| Formula | Symmetry | Functional | Remark | Magnetic moment [μB per formula unit] |
|---|---|---|---|---|
| Sr3MgCo2O6 | C2, No. 5 | GGA-PBEsol | not the ground state | 6.0 |
| NaGeB3 | Cm, No. 8 | r²SCAN | - | 0.00 |
| CaHf(BO3)2 | R-3, No. 148 | DFT-LDA | - | 0.00 |
| Cr2CoGa | Pmma, No. 51 | r²SCAN | - | 0.0 |
| In2S3 | R3m | r²SCAN | - | 0.00 |
| HgTeS3 | P31, No. 144 | r²SCAN | - | 0.00 |
| TbPtC2 | Amm2, No. 38 | PBEsol+U | another spin order may be lower | 6.14 |
| Fe7As | C2/m, No. 12 | r²SCAN | - | 18.55 |
| FePt3 | P4/mmm, No. 123 | PW91 | - | 0.00 |
| Fe5Ni7 | C2/m, No. 12 | GGA-PBEsol | - | 17.25 |
| La3AsSe3 | R3c, No. 161 | r2SCAN+rVV10 | - | 0.00 |
| Ce2TaMoN6 | P21/c, No. 14 | r²SCAN | - | 0.00 |
| BeIn2Se4 | I-42m, No. 121 | r²SCAN | - | 0.00 |
| CuTeSeCl | P21/c, No. 14 | r2SCAN+rVV10 | - | 0.00 |
| CsNaWBr6 | P-31c, No. 163 | r2SCAN+U+rVV10 | - | 2.00 |
| Lu3Ni2 | C2/m | r²SCAN | the magnetic order is undecided | 0.26 |
| Ca2AsF | Pmmn, No. 59 | r²SCAN | - | 0.00 |
| Y2Mn2N3Cl3 | P-6m2, No. 187 | HSE | another spin order may be lower | 7.46 |
| Zr3CoSi3 | C2/m, No. 12 | r²SCAN | - | 0.00 |
| CuFeScO4 | P2/m | r2SCAN+U | - | 0.00 |
| Mn2CrO6 | P1 | r2SCAN+U | - | 0.00 |
| K2TlSc3O6 | C2/m, No. 12 | HSEsol | - | 0.00 |
| Mn3P | I-4, No. 82 | HSE | other calculations of this phase find no net moment | 9.06 |
| LiMg3Mn2Te6 | P1, No. 1 | r²SCAN | - | 0.00 |